Simulation summary

Formula	Symmetry	Method	Remark	Ionic contribution to the Pockels coefficient r33 [pm/V]	Ionic contribution to the Pockels coefficient r13 [pm/V]	Ionic contribution to the Pockels coefficient r51 [pm/V]	Ionic contribution to the Pockels coefficient r22 [pm/V]
MoTeS	R3m	r²SCAN and r²SCAN+rVV10	signs depend on the cell's orientation	-1.13	-0.22	-0.19	0.13